Computed values

Task: estimate the r²SCAN+U result for Ba2Mn(BO3)2 (R-3m).
Answer: electron mass (in the ab plane) 0.64 m_e and electron mass (along c) 0.34 m_e

Task: estimate the DFT-HSE06 result for NiWSe₄ (P2/c).
Answer: lowest optical phonon at the zone centre (negative if imaginary) -62.71 cm⁻¹

Q: What does DFT-r2SCAN give for a-Ga₀.₆Hf₀.₄O₁.₇/GaN (remark: a learned potential made the glass)?
A: The insulator density is 6.637 g/cm³ and the insulator's optical permittivity is 3.591.

Q: What does DFT-PBEsol give for TaNi₂Be (P6₃/mmc)?
A: The volume is 11.9 Å³/atom.

Task: estimate the SOGGA result for Pb₅C₂Ge₃ (Cm).
Answer: density of states within about 0.2 eV of the Fermi level 0.154 states/eV per atom

Q: What does r²SCAN+rVV10 give for CePdCl6 (P-1)?
A: The electron mass (at 12° from b) is 3.8 m_e and the electron mass (at 12° from a) is 5.4 m_e.

Q: What does GFN1-xTB (tight binding) give for In substituting for Sn in SnGe7 (C2/m) (1 in 4)?
A: The density of states within about 0.4 eV of the Fermi level is 0.146 states/eV per atom.

Task: estimate the DFT-HSE06 result for Os₄Pt₅ (I4/mmm).
Answer: formation energy 0.08 eV/atom

Q: What does DFT-PBEsol give for PtPdSi (F4̄3m)?
A: The lowest optical phonon at the zone centre (negative if imaginary) is 181.1 cm⁻¹.

Q: What does DFT-r2SCAN give for CaBi₂ in contact with Si(001)?
A: The interface energy is 0.41 J/m².

Q: What does LAK give for a substitutional Ga impurity at the Al site (site 2 of 3) in InAl₃N₂P₂ (P3m1) (1 in every 12 substituted) (remark: doubtful: it includes the strain energy of another functional's geometry)?
A: The substitution energy is 0.87 eV.

Task: estimate the DFT-r2SCAN result for Sc₃Pt₃Zn (Cmcm).
Answer: colour CIELAB (L*) 77, colour CIELAB (a*) 2, colour CIELAB (b*) 11 and colour CIELAB (C*) 11

Task: estimate the DFT-r2SCAN result for ScRh₂Cu (P4/mmm).
Answer: mean Bader charge (Sc) 1.58 e, mean Bader charge (Rh) -0.73 e and mean Bader charge (Cu) -0.11 e

Task: estimate the DFT-r2SCAN result for WRh₅Ir₄ (P1).
Answer: volume 14.1 Å³/atom

Task: estimate the DFT-r2SCAN result for Ru2IrGa4 (I4/mmm).
Answer: states at the Fermi level 0.20 per eV per atom

Task: estimate the DFT-HSE06 result for C₉H₁₀ClN₃O (P1̄).
Answer: calculated least direct gap 4.35 eV and calculated band gap with spin-orbit coupling 4.31 eV